Computed values

a-Zn0.4Ga0.24Si0.21Sn0.15O1.48 by r2SCAN+rVV10 (remark: a learned potential made the glass) => electronic dielectric constant 3.41, static dielectric constant 11.1